Calculated properties

## Pd8AuIn2 (C2/m)
r²SCAN results
interband contribution to ε_2 at 0.5 eV: 63
interband contribution to ε_2 at 0.75 eV: 59
interband contribution to ε_2 at 1 eV: 36
interband contribution to ε_2 at 1.25 eV: 28
interband contribution to ε_2 at 1.5 eV: 24
interband contribution to ε_2 at 2 eV: 17

## Fe2V4O13 (P21/c)
r²SCAN+U results
splitting between the top valence band and the next same-spin band: 0.00 eV

## tetragonal francium potassium thallium chloride FrKTl₂Cl₈ (I4̄)
HSE results
calculated minimum direct band gap: 3.77 eV
calculated E_g^SOC: 3.70 eV
calculated E_g^dir (with SOC): 3.70 eV

## monoclinic Mg₃Au₄Ga₂ intermetallic (C2/m)
r²SCAN results
reflectance (λ = 450 nm): 63 %
reflectance (λ = 550 nm): 61 %
reflectance (λ = 633 nm): 75 %
reflectance (λ = 650 nm): 76 %

## tetragonal calcium nickel copper silicide CaNiCuSi₂ (I4̄m2)
r²SCAN results
ratio of absorption cross-section to particle volume for a small sphere suspended in water at wavelengths of 400 to 700 nm: 24 μm²/μm³
ratio of absorption cross-section to particle volume for a small sphere suspended in water at wavelengths of 700 to 1350 nm: 6.6 μm²/μm³

## tetragonal Ti₃Ir₂Pt intermetallic (P4/mmm)
PET-OMAD-S (machine-learned potential) results
lowest optical phonon frequency at Γ (imaginary shown as negative): 60.92 cm⁻¹

## monoclinic SrAg₃In₆ intermetallic (P2₁/m)
r²SCAN results
Drude plasma frequency: 3.72 eV
root-mean-square Fermi velocity: 6.07 ×10⁵ m/s
resistivity–mean free path product (ρλ): 23.5 ×10⁻¹⁶ Ω m²
min. plasma freq.: 3.07 eV
maximum Drude plasma frequency: 4.41 eV
best-axis ρλ: 18.3 ×10⁻¹⁶ Ω m²

## HgZn5S4Te2 (R3), neutral Hg-on-S antisite (site 1 of 2), 24-atom cell
RS-DDH results
calculated widest DOS gap near the Fermi level E_F: 1.440 eV
calculated energy gap between occupied and unoccupied states: 1.440 eV

## Ta4Mn (I4/m)
r²SCAN results
modulus of rigidity: 68.9 GPa
Young's modulus E: 187 GPa
negative ratio of transverse to axial strain: 0.36
mass density: 15.6 g/cm³
bulk modulus (K): 217 GPa
universal anisotropy index (5G_V/G_R + K_V/K_R − 6): 0.05

## trigonal Y₃AsP₂ (P3̄m1)
r²SCAN results
resistivity–mean free path product along the worst axis: 100 ×10⁻¹⁶ Ω m²

## orthorhombic francium vanadium iodide Fr₂VI₅ (Fmm2)
r²SCAN+U+rVV10 shifted to the HSE06 gap results
n_a(589 nm): 2.17
n (E ∥ b, λ = 589 nm): 2.06
refractive index n_c at 589 nm: 2.09

## orthorhombic Ga₂MoO₄(SeO₃)₂ (Pnma)
r²SCAN results
stiffness coefficient c44: 45.8 GPa
stiffness coefficient c55: 17.7 GPa
stiffness coefficient c66: 42.0 GPa